Mo5P3 (molybdenum phosphide) (#193) by r2SCAN+rVV10 → cell volume (16 atoms) 220.5 Å³